Crystal	Space group	Method	Result
K3LiO4Si	P2_1/c	r²SCAN	elastic constant (C46) -3.8 GPa
CsMnF4·2H2O	C2/c	r2SCAN+U	elastic constant (C46) 3.0 GPa
V6RhGa	Pm-3	r²SCAN	elastic constant (C11) 367 GPa; elastic constant (C12) 129 GPa; elastic constant (C44) 81.8 GPa
Cu3S2Se2Sn	C2	r²SCAN	elastic constant (C44) 36.3 GPa; elastic constant (C55) 23.9 GPa; elastic constant (C66) 37.6 GPa; elastic constant (C15) -9.3 GPa; elastic constant (C25) 0.0 GPa; elastic constant (C35) 10.9 GPa
Sr6Au(CN2)2N3	P21212	r²SCAN	elastic constant (C44) 21.6 GPa; elastic constant (C55) 20.3 GPa; elastic constant (C66) 31.7 GPa
Cu2InS3	Fdd2	r²SCAN	elastic constant (C11) 121 GPa; elastic constant (C12) 45.6 GPa; elastic constant (C13) 68.7 GPa; elastic constant (C22) 118 GPa; elastic constant (C23) 69.0 GPa; elastic constant (C33) 97.5 GPa
Cu2GeSe3	Cc	r²SCAN	elastic constant (C46) -9.5 GPa
TiPd3Zn	C2/c	r²SCAN	elastic constant (C44) 55.5 GPa; elastic constant (C55) 49.0 GPa; elastic constant (C66) 66.7 GPa; elastic constant (C15) 23.9 GPa; elastic constant (C25) -37.3 GPa; elastic constant (C35) 4.4 GPa
IrNb9S20	P-1	r2SCAN+rVV10	elastic constant (C44) 43.0 GPa; elastic constant (C55) 41.9 GPa; elastic constant (C66) 30.5 GPa; elastic constant (C14) 8.7 GPa; elastic constant (C15) 3.6 GPa; elastic constant (C16) 5.3 GPa
FeMnTi	Imma	r²SCAN	elastic constant (C44) 83.3 GPa; elastic constant (C55) 99.8 GPa; elastic constant (C66) 76.2 GPa
AlLa3MgSe7	P6_3	r2SCAN+rVV10	elastic constant (C11) 93.9 GPa; elastic constant (C12) 28.6 GPa; elastic constant (C13) 43.6 GPa; elastic constant (C33) 60.5 GPa; elastic constant (C44) 33.1 GPa
NbNiSn	F-43m	r²SCAN	elastic constant (C11) 257 GPa; elastic constant (C12) 105 GPa; elastic constant (C44) 66.7 GPa
Cu5Ge2Mg	P4/mmm	r²SCAN	elastic constant (C11) 180 GPa; elastic constant (C12) 46.3 GPa; elastic constant (C13) 108 GPa; elastic constant (C33) 112 GPa; elastic constant (C44) 56.8 GPa; elastic constant (C66) 14.7 GPa
BiCuS3	Pnma	r²SCAN	elastic constant (C44) 21.8 GPa; elastic constant (C55) 12.3 GPa; elastic constant (C66) 13.8 GPa
O8SnTiZr2	P2	r²SCAN	elastic constant (C46) -2.8 GPa
IPr3S8Si2	C2/c	r²SCAN	elastic constant (C44) 30.8 GPa; elastic constant (C55) 17.4 GPa; elastic constant (C66) 30.0 GPa; elastic constant (C15) 0.3 GPa; elastic constant (C25) -7.7 GPa; elastic constant (C35) -11.6 GPa
BaAu2GeTe2S2	C2	r2SCAN+rVV10	elastic constant (C44) 1.9 GPa; elastic constant (C55) 12.9 GPa; elastic constant (C66) 5.5 GPa; elastic constant (C15) -16.2 GPa; elastic constant (C25) 1.9 GPa; elastic constant (C35) -4.7 GPa
Fe7Ni3	C2/m	r²SCAN	elastic constant (C44) 114 GPa; elastic constant (C55) 100 GPa; elastic constant (C66) 117 GPa; elastic constant (C15) -18.7 GPa; elastic constant (C25) -2.3 GPa; elastic constant (C35) 14.6 GPa
Pd4Pt3Zn2	C2/m	r²SCAN	elastic constant (C44) 85.8 GPa; elastic constant (C55) 84.5 GPa; elastic constant (C66) 71.8 GPa; elastic constant (C15) -3.1 GPa; elastic constant (C25) -0.9 GPa; elastic constant (C35) 1.9 GPa
AuMnSb2	Pm	r²SCAN	elastic constant (C44) 16.8 GPa; elastic constant (C55) 15.9 GPa; elastic constant (C66) 50.0 GPa; elastic constant (C15) -4.5 GPa; elastic constant (C25) 1.9 GPa; elastic constant (C35) -12.4 GPa
Ge3NiZr3	C2/m	r²SCAN	elastic constant (C44) 117 GPa; elastic constant (C55) 68.4 GPa; elastic constant (C66) 83.1 GPa; elastic constant (C15) -5.7 GPa; elastic constant (C25) 10.5 GPa; elastic constant (C35) 7.0 GPa
Cu2S3Ti	C2/m	r²SCAN	elastic constant (C46) 0.6 GPa
Heusler Co2FeGe	-	r²SCAN	elastic constant (C11) 301 GPa; elastic constant (C12) 167 GPa; elastic constant (C44) 136 GPa
CaFeRuAs2	I-4m2	r²SCAN	elastic constant (C11) 139 GPa; elastic constant (C12) 54.7 GPa; elastic constant (C13) 68.7 GPa; elastic constant (C33) 80.2 GPa; elastic constant (C44) 13.2 GPa; elastic constant (C66) 42.2 GPa